Simulation summary

With r²SCAN, we obtain for NbBiSn$_{2}$O$_{6}$ (Amm2, No. 38) a cell volume V (20 atoms) of 331.6 Å³ and a volume per atom of 16.58 Å³.
Calculations on corundum-type Ta$_{2}$Mg$_{4}$O$_{9}$ with LDA yield a cell volume V of 312.9 Å³ and a number of atoms in the cell of 30.
With r²SCAN, we obtain for SrBe2F6 (C2) a cell volume V of 228.1 Å³ and a number of formula units Z of 2.
With r2SCAN+SOC, we obtain for Ta$_{2}$TiSi$_{6}$ (C222, No. 21) a cell volume V of 256.4 Å³ and a number of atoms in the cell of 18.
Calculations on Zn$_{2}$Pt$_{3}$Sc$_{2}$ (C2/m, No. 12) with r²SCAN yield a cell volume V of 235.3 Å³ and a number of atoms in the cell of 14.
Calculations on cesium zinc telluride (Cs₂ZnTe₂) (Ibam) with r²SCAN yield a cell volume V (20 atoms) of 867.8 Å³.
Calculations on Ru$_{2}$GaV (P4/mmm, No. 123) with GGA-PBEsol yield a cell volume V (4 atoms) of 52.72 Å³.
With HSE, we obtain for SnGeO$_{4}$ (C2/m, No. 12) a cell volume V (24 atoms) of 314.6 Å³.
With optPBE-vdW, we obtain for C6H9InF3NO (P21/c) a cell volume V of 877.3 Å³ and a number of formula units Z of 4.
Calculations on Au$_{2}$PtSc$_{3}$ (P4/mmm, No. 123) with GGA-PBEsol yield a cell volume V of 110.2 Å³ and a number of atoms in the cell of 6.
With r2SCAN+rVV10, we obtain for UGa$_{2}$PbCl$_{8}$ (P2/m, No. 10) a cell volume V of 366.6 Å³, a number of formula units Z of 1 and a volume per atom of 30.55 Å³.
With GGA-PBEsol, we obtain for IrFe$_{3}$ (P4/mmm, No. 123) a cell volume V (4 atoms) of 49.04 Å³.
Calculations on PbMnS$_{2}$O$_{8}$ (P4$_{3}$2$_{1}$2, No. 96) with r2SCAN+U yield a cell volume V (Z = 4) of 634.1 Å³.
With GGA-PBEsol, we obtain for MoTi$_{3}$Si$_{8}$ (C222, No. 21) a cell volume V of 327.8 Å³, a number of formula units Z of 2 and a volume per atom of 13.66 Å³.
Calculations on InBN$_{2}$ (P-4m2, No. 115) with PET-OMAD-S (machine-learned potential) yield a cell volume V (4 atoms) of 39.72 Å³ and a volume per atom of 9.929 Å³.
Calculations on Ni$_{3}$PdSi$_{4}$ (Pm, No. 6) with GGA-PBE yield a cell volume V (Z = 1) of 103.7 Å³.